DFT results

We ran DFT (r2SCAN) on rhombohedral MgCdTi₂O₆ [#146] and found that its magnetic moment is 0.0 μB/atom.

When triclinic C₁₅H₁₈O₂ [#2] is calculated with r2SCAN+rVV10 shifted to the HSE06 gap, the photon energy at which the direct absorption coefficient reaches 1 μm⁻¹ is 3.57 eV, the calculated excess of the optical onset over the energy gap is 0.06 eV, the photon energy at which the direct absorption coefficient reaches 10 μm⁻¹ is 3.63 eV, the linear absorption coefficient (direct transitions, 589 nm) is 0.00 per μm and the ideal PCE at 0.5 μm absorber thickness (direct transitions only) is 1.0 %.

When Rb4Au2BiSb [Amm2] is calculated with r2SCAN + spin-orbit coupling, the spin-orbit-induced spin splitting in the valence band is 34 meV, the coefficient α of the SOC-induced valence-band spin splitting is 0.16 eV Å, the spin splitting Δ_CB is 0.00 meV and the conduction band spin splitting parameter α_c is 0.12 eV Å.

We ran DFT (r2SCAN) on monoclinic AgZnGa₂ [#15] and found that its volume-normalized absorption cross section of a small nanosphere in water (400–700 nm) is 7.1 μm²/μm³ and its volume-normalized absorption cross section of a small nanosphere in water (700–1350 nm) is 2.2 μm²/μm³.

We ran DFT (r2SCAN) on monoclinic Ge₇S₂Se₂Te₃ [#12] and found that its E_form is -0.1 eV/atom.

When Ga on Zr's site next to N on O's site in monoclinic ZrO2 [P21/c] is calculated with hybrid DFT (HSE06) (remark: the host may rearrange around N_O(+3)), the pair binding energy ((Ga_Zr–N_O)²⁺ from Ga_Zr¹⁻ + N_O³⁺, positive means attraction) is 2.78 eV.

When monoclinic Mg₂Sn₂P₃As [#5] (+0.75% biaxial strain in the (001) plane) is calculated with PET-MAD-S 1.6 (machine-learned potential), the volume is 26 Å³/atom.

When the 193Ir Mössbauer spectrum of IrPtGe2 [P21/m] is calculated with DFT (r2SCAN), the iridium isomer shift referenced to metallic iridium is -0.78 mm/s.

We ran DFT (r2SCAN) on rhombohedral Sm₆SbO₁₂ [#148] (remark: 4f moments left out) and found that its largest site-resolved magnetic moment is 0.42 μB.

We ran r2SCAN+rVV10 on trigonal Zn₃In₂S₆ [#156] and found that its elastic constant C11 is 113 GPa, its elastic constant C12 is 51.4 GPa, its elastic constant C13 is 44.2 GPa, its elastic constant C33 is 105 GPa, its elastic constant C44 is 18.7 GPa and its elastic constant C14 is -1.8 GPa.

When tetragonal ScMnFeB₂ [#119] is calculated with DFT (r2SCAN), the magnitude of the B quadrupole coupling constant is 0.283 MHz and the highest B NQR frequency is 0.152 MHz.

When tetragonal Sn₅SbTe₄ [#87] is calculated with r2SCAN+rVV10, the mean Bader effective charge Q_B of Sn is 0.62 e, the mean Bader effective charge Q_B of Sb is -0.51 e and the mean Bader effective charge Q_B of Te is -0.65 e.

When orthorhombic NaLiPdO₂ [#44] is calculated with hybrid DFT (HSE06), the calculated smallest direct gap is 3.82 eV and the calculated fundamental gap including spin–orbit effects is 3.14 eV.

When monoclinic InGa₅Al₂As₈ [#5] is calculated with DFT (r2SCAN), the average electron effective mass is 0.08 mₑ.

We ran BEEF-vdW on orthorhombic HgCd₃O₄ [#47] (-1.5% uniaxial strain along [010]) and found that its lowest zone-center optical phonon frequency (negative if imaginary) is 67.66 cm-1.

We ran DFT (r2SCAN) on rhombohedral Sc₄RhPdCu₂ [#166] and found that its incompressibility is 113 GPa.

We ran r2SCAN+U and HSE06 on In2CrVO6 [R3] and found that its peak electromechanical coupling k² of the shear thickness mode is 13.8 %, its largest effective transverse piezoelectric coefficient of a clamped film is 1.66 C/m² and its largest energy harvesting figure of merit e_31,f²/ε is 21.6 GPa.

When tetragonal YCoGa₅ [#123] is calculated with DFT (r2SCAN), the E_form is -0.5 eV/atom.

When monoclinic Cs₂CdBr₄ [#14] is calculated with r2SCAN+rVV10, the energy above the convex hull is 21 meV per atom, the atomization energy per atom is 2.90 eV/atom and the ρ_calc is 4.22 g/cm^3.

When electrons in HfZrGe2O8 [I-4m2] is calculated with r2SCAN + spin-orbit coupling, the absolute Seebeck coefficient S(T = 300 K) at doping level N = 1e+18 cm⁻³ is -418 μV K⁻¹, the absolute Seebeck coefficient S(T = 300 K) at doping level N = 1e+19 cm⁻³ is -226 μV K⁻¹, the absolute Seebeck coefficient S(T = 300 K) at doping level N = 1e+20 cm⁻³ is -77 μV K⁻¹ and the absolute Seebeck coefficient S(T = 300 K) at doping level N = 1e+21 cm⁻³ is -45 μV K⁻¹.

We ran DFT (r2SCAN) on orthorhombic ZrNb₂Ru₃ [#65] and found that its 4d orbital population per Zr atom (occupied states) is 2.9, its centre of gravity of the occupied Zr 4d states with respect to the Fermi energy is -3.40 eV, its 4d orbital population per Nb atom (occupied states) is 4.0, its centre of gravity of the occupied Nb 4d states with respect to the Fermi energy is -3.37 eV, its 4d orbital population per Ru atom (occupied states) is 7.3 and its centre of gravity of the occupied Ru 4d states with respect to the Fermi energy is -3.34 eV.

We ran r2SCAN+U+rVV10 on monoclinic CuAl₂Cl₈ [#14] and found that its mean Bader effective charge Q_B of Cu is 1.03 e, its mean Bader effective charge Q_B of Al is 2.45 e and its mean Bader effective charge Q_B of Cl is -0.74 e.

We ran r2SCAN+rVV10 on P63/mmc Ti3Al(10-10) on P21/c ZrO2(110) and found that its minimum interfacial distance is 2.00 angstrom and its interface dipole Δ is 0.650 eV.

When monoclinic TiWNi₂Si₂ [#11] is calculated with DFT (r2SCAN), the volume is 13 Å³/atom.

We ran r2SCAN + spin-orbit coupling on Hg3GeS2F6 [C2/m] and found that its spin-orbit-induced spin splitting in the valence band is 0.00 meV, its coefficient α of the SOC-induced valence-band spin splitting is 0.00 eV Å, its spin splitting Δ_CB is 0.00 meV and its conduction band spin splitting parameter α_c is 0.00 eV Å.

We ran r2SCAN+rVV10 on monoclinic BiGa₂AlSe₆ [#15] and found that its hole band mass in a direction inclined at 4° to [001] is 0.67 mₑ, its effective hole mass parallel to b is 2.3 mₑ and its m* of holes at 4° from the normal to (100) is 5.2 mₑ.

We ran r2SCAN shifted to the HSE06 gap on monoclinic CsK₃Mg₂Sn₂ [#6] and found that its principal refractive index at 589 nm (35° from a) is 2.55, its refractive index at 589 nm at 49° to the c axis is 4.14 and its refractive index along the b axis at 589 nm is 3.85.

We ran DFT (r2SCAN) on tetragonal Zr₂ZnAl [#123] and found that its volume is 19 Å³/atom.

We ran r2SCAN+rVV10 on monoclinic Tl₂ZnBr₄ [#11] and found that its energy above the convex hull is 0.0 meV per atom, its atomization energy per atom is 2.76 eV/atom, its ρ_calc is 5.95 g/cm^3 and its SOC-corrected formation energy is -0.945 eV/atom.

When orthorhombic Y₃Mn₂Sn₇ [#65] is calculated with DFT (r2SCAN), the magnetic moment is 0.0 μB/atom.

We ran DFT (r2SCAN) on rhombohedral Mg₂SeS [#166] and found that its shear modulus is 51 GPa and its modulus of elasticity in tension is 124 GPa.

We ran r2SCAN+rVV10 on cubic Cs₂LiPuCl₆ [#225] and found that its magnetic moment is 0.5 μB/atom.